BaBAsS$_{4}$ in Pnma was studied in r2SCAN+rVV10, where its C$_{V}$,m at 50 K equals 49.0 J/(mol K), its C$_{V}$,m at 100 K equals 91.0 J/(mol K), its C$_{V}$,m at 200 K equals 130.2 J/(mol K), its C$_{V}$,m at 298 K equals 147.0 J/(mol K), its C$_{V}$,m at 600 K equals 165.2 J/(mol K) and its C$_{V}$,m at 1000 K equals 170.8 J/(mol K).

Within r2SCAN, Al$_{2}$Ir$_{3}$Sr in P6/mmm is found to have a formation energy relative to the convex hull of 106 meV per atom, an E$_{coh}$ per atom of 5.76 eV atom⁻¹, a density of states at the Fermi energy of 0.54 per eV per atom, a bare linear specific-heat coefficient γ$_{b}$ of 7.68 mJ/(mol K²), a volumetric mass density of 11.28 g/cc and a DFT+SOC formation energy of -0.691 eV atom⁻¹.

SnLi$_{2}$S$_{3}$ in C2/c was studied in r2SCAN, where its vibrational entropy S$_{vib}$ at T = 50 K equals 12.0 J/(mol K), its vibrational entropy S$_{vib}$ at T = 100 K equals 46.8 J/(mol K), its vibrational entropy S$_{vib}$ at T = 200 K equals 117.6 J/(mol K), its vibrational entropy S$_{vib}$ at T = 298 K equals 169.8 J/(mol K), its vibrational entropy S$_{vib}$ at T = 600 K equals 269.4 J/(mol K) and its vibrational entropy S$_{vib}$ at T = 1000 K equals 344.4 J/(mol K).

Within r2SCAN, bradleyite (Na$_{3}$MgCO$_{7}$P) is found to have a vibrational entropy S$_{vib}$ at T = 50 K of 14 J/(mol K), a vibrational entropy S$_{vib}$ at T = 100 K of 62 J/(mol K), a vibrational entropy S$_{vib}$ at T = 200 K of 162 J/(mol K), a vibrational entropy S$_{vib}$ at T = 298 K of 243 J/(mol K), a vibrational entropy S$_{vib}$ at T = 600 K of 421 J/(mol K) and a vibrational entropy S$_{vib}$ at T = 1000 K of 572 J/(mol K).